Simulation summary

monoclinic Y₂FeCrO₆(10-1) (P2₁/c, #14) / r2SCAN+U / γ_surf: 1.63 J/m^2
monoclinic Ti₆C₃O₂(131) (C2/m, #12) / r2SCAN / γ_surf: 1.79 J/m^2
inverse spinel Mg2SnO4 (Imma), (110) surface / r2SCAN+rVV10 (remark: may be polar) / γ_surf: 2.08 J/m^2
hexagonal Ta₃N(11-21) (P6₃22, #182) / r2SCAN / γ_surf: 2.55 J/m^2
hexagonal Zr₅Sn₃N(10-12) (P6₃/mcm, #193) / r2SCAN / γ_surf: 1.53 J/m^2
tetragonal Sc₂CoGa₈(001) (P4/mmm, #123), spin polarisation off / r2SCAN / γ_surf: 1.10 J/m^2
rhombohedral PdAg₆(10-11) (R-3m, #166) / PBEsol / γ_surf: 1.24 J/m^2
Ag2MgSiS4 (I-4), (110) surface / r2SCAN+rVV10 / γ_surf: 0.75 J/m^2
rhombohedral Ni₂FeSbO₆(0001) (R3, #146) / r2SCAN (remark: may be polar) / γ_surf: 1.12 J/m^2
orthorhombic In₂GeTe₃(103) (Immm, #71) / r2SCAN / γ_surf: 0.21 J/m^2
trigonal Zr₂₁Si₆C₆N₂₂(0001) (P-3m1, #164) / r2SCAN / γ_surf: 3.06 J/m^2
tetragonal SrPt₂CuGa(100) (I-4m2, #119), 4.2-Å-thick slab / PBEsol / γ_surf: 1.14 J/m^2